Calculated properties

| compound | space group | method | conventional cell volume (Z = 1) [Å³] |
|---|---|---|---|
| barium magnesium rhodium oxide Ba3MgRh2O8 | P-3m1, No. 164 | r²SCAN | 215.5 |